First-principles data

VTiTaGe3 (Imm2) was studied in rev-vdW-DF2, where its volume of the conventional unit cell (Z = 2) equals 206.7 Å³ and its volume per atom equals 17.23 Å³.
Sc3IrGa2Al3 (P-62m) was studied in DFT-PBEsol, where its volume of the conventional unit cell equals 155.5 Å³, its number of atoms in the cell equals 9 and its volume per atom equals 17.27 Å³.
Within DFT-PBEsol, SnSe2 (Pbcn) is found to have a volume of the conventional unit cell of 337.0 Å³ and a number of atoms in the cell of 12.
Within DFT-PBE, ordered Hf0.5Ti0.5O2 (C2/m) is found to have a volume of the conventional unit cell (24 atoms) of 314.7 Å³ and a volume per atom of 13.11 Å³.
Pb6C5Ge (P31m) was studied in DFT-PBE, where its volume of the conventional unit cell (12 atoms) equals 253.3 Å³.
Within DFT-PBEsol, BaSc2AgZn (I4mm) is found to have a volume of the conventional unit cell (10 atoms) of 257.0 Å³.
Within DFT-PBE, WC-type NbN is found to have a volume of the conventional unit cell (2 atoms) of 22.00 Å³ and a volume per atom of 11.00 Å³.
Within HSE12s, ordered Ta0.5Nb0.5Mo4 (Cmmm) is found to have a volume of the conventional unit cell (20 atoms) of 316.1 Å³.
Within GAM, PbHg4SeTe4 (R3m) is found to have a volume of the conventional unit cell (hexagonal axes) of 1209 Å³, a number of formula units Z of 3 and a volume per atom of 40.29 Å³.
Within DFT-PBEsol, TiNb (P4/nmm) is found to have a volume of the conventional unit cell of 68.07 Å³ and a number of atoms in the cell of 4.
Within r2SCAN+U+rVV10, FeNbO2F4 (P3m1) is found to have a volume of the conventional unit cell of 373.7 Å³, a number of formula units Z of 3 and a volume per atom of 15.57 Å³.
LaPbPI2 (P-6m2) was studied in r2SCAN+rVV10, where its volume of the conventional unit cell equals 229.4 Å³ and its number of atoms in the cell equals 5.